Simulation summary

Calculations on tetragonal Rb$_{2}$BaSnTe$_{4}$ (I$\bar{4}$2m) with r2SCAN+rVV10 shifted to the HSE06 gap yield a calculated optical absorption onset relative to E$_{g}$ of 0.61 eV, an E$_{onset}$ (direct absorption, α = 10/μm) of 2.56 eV, a direct-transition absorption coefficient α(589 nm) of 0.13 per μm and a η$_{max}$ of an ideal 0.5 μm thick solar cell (direct transitions only) of 12.4 %.

Calculations on MgFe2O5 (Cmcm) with r2SCAN+U shifted to the HSE06 gap yield a calculated optical absorption onset relative to E$_{g}$ of 0.20 eV, an E$_{onset}$ (direct absorption, α = 10/μm) of 1.57 eV, a direct-transition absorption coefficient α(589 nm) of 9.8 per μm and a η$_{max}$ of an ideal 0.5 μm thick solar cell (direct transitions only) of 27.0 %.

Calculations on monoclinic CsBiGeS$_{4}$ (P2$_{1}$/c) with r2SCAN shifted to the HSE06 gap + spin-orbit coupling yield a calculated optical absorption onset relative to E$_{g}$ of 0.19 eV, an E$_{onset}$ (direct absorption, α = 10/μm) of 2.67 eV, a direct-transition absorption coefficient α(589 nm) of 0.00 per μm and a η$_{max}$ of an ideal 0.5 μm thick solar cell (direct transitions only) of 13.1 %.

With r2SCAN shifted to the HSE06 gap, we obtain for seligmannite PbCuAsS$_{3}$ a calculated optical absorption onset relative to E$_{g}$ of 0.49 eV, an E$_{onset}$ (direct absorption, α = 10/μm) of 2.69 eV, a direct-transition absorption coefficient α(589 nm) of 0.52 per μm and a η$_{max}$ of an ideal 0.5 μm thick solar cell (direct transitions only) of 15.3 %.

Calculations on orthorhombic Gd$_{3}$InS$_{6}$ (Pnnm) with r2SCAN shifted to the HSE06 gap yield a calculated optical absorption onset relative to E$_{g}$ of 0.56 eV, an E$_{onset}$ (direct absorption, α = 10/μm) of 3.11 eV, a direct-transition absorption coefficient α(589 nm) of 0.74 per μm and a η$_{max}$ of an ideal 0.5 μm thick solar cell (direct transitions only) of 15.4 %.

With r2SCAN+rVV10 shifted to the HSE06 gap, we obtain for CsMgAs (P4/nmm) a calculated optical absorption onset relative to E$_{g}$ of 0.27 eV, an E$_{onset}$ (direct absorption, α = 10/μm) of 2.92 eV, a direct-transition absorption coefficient α(589 nm) of 1.2 per μm and a η$_{max}$ of an ideal 0.5 μm thick solar cell (direct transitions only) of 16.9 %.

Calculations on Ba5Sb3O (I4/mcm) with r2SCAN+rVV10 shifted to the HSE06 gap yield a calculated optical absorption onset relative to E$_{g}$ of 0.19 eV, an E$_{onset}$ (direct absorption, α = 10/μm) of 0.81 eV, a direct-transition absorption coefficient α(589 nm) of 16 per μm and a η$_{max}$ of an ideal 0.5 μm thick solar cell (direct transitions only) of 12.5 %.

Calculations on monoclinic Rb$_{2}$CeSm$_{2}$Se$_{6}$ (C2/m) with r2SCAN+rVV10 shifted to the HSE06 gap (remark: 4f levels left out) yield a calculated optical absorption onset relative to E$_{g}$ of 0.20 eV, an E$_{onset}$ (direct absorption, α = 10/μm) of 2.57 eV, a direct-transition absorption coefficient α(589 nm) of 0.00 per μm and a η$_{max}$ of an ideal 0.5 μm thick solar cell (direct transitions only) of 15.9 %.

Calculations on trigonal TlHgNpBr$_{6}$ (P312) with r2SCAN+rVV10 shifted to the HSE06 gap yield a calculated optical absorption onset relative to E$_{g}$ of 0.01 eV, an E$_{onset}$ (direct absorption, α = 10/μm) of 2.16 eV, a direct-transition absorption coefficient α(589 nm) of 9.3 per μm and a η$_{max}$ of an ideal 0.5 μm thick solar cell (direct transitions only) of 25.9 %.

With r2SCAN+rVV10 shifted to the HSE06 gap, we obtain for K2SrCdBiSb (Pmc21) a calculated optical absorption onset relative to E$_{g}$ of 0.12 eV, an E$_{onset}$ (direct absorption, α = 10/μm) of 1.77 eV, a direct-transition absorption coefficient α(589 nm) of 16 per μm and a η$_{max}$ of an ideal 0.5 μm thick solar cell (direct transitions only) of 14.0 %.

Calculations on orthorhombic CaScGaS$_{4}$ (Imma) with r2SCAN shifted to the HSE06 gap yield a calculated optical absorption onset relative to E$_{g}$ of 1.53 eV, an E$_{onset}$ (direct absorption, α = 10/μm) of 3.38 eV, a direct-transition absorption coefficient α(589 nm) of 0.54 per μm and a η$_{max}$ of an ideal 0.5 μm thick solar cell (direct transitions only) of 15.9 %.

With r2SCAN shifted to the HSE06 gap, we obtain for orthorhombic Ca$_{2}$MgP$_{2}$ (Cmc2$_{1}$) a calculated optical absorption onset relative to E$_{g}$ of 0.29 eV, an E$_{onset}$ (direct absorption, α = 10/μm) of 3.02 eV, a direct-transition absorption coefficient α(589 nm) of 0.00 per μm and a η$_{max}$ of an ideal 0.5 μm thick solar cell (direct transitions only) of 11.4 %.